With DFT-r2SCAN, we obtain for Nb4W3Rh intermetallic (Pmmm, #47) a formation enthalpy of -0.1 eV atom⁻¹.

Calculations on MgHg2O3 (magnesium mercury oxide) (P3m1, #156) with DFT-PBEsol yield a formation enthalpy of -1.0 eV atom⁻¹.